First-principles data

HSE06 with r2SCAN's spin-orbit shift run on antimonene/MoSi₂N₄ vdW heterojunction finished: calculated bandgap of MoSi₂N₄ = 2.40 eV, calculated bandgap of antimonene = 1.47 eV
r2SCAN+rVV10 run on amorphous ITZO (Sn:Zn:In = 49:26:25) (remark: a learned potential made the glass; this method failed its lab check; its conductivities tend to be low) finished: κ_AF at 300 K = 0.787 W m-1 K-1, thermal diffusivity coefficient at 300 K = 0.314 mm²/s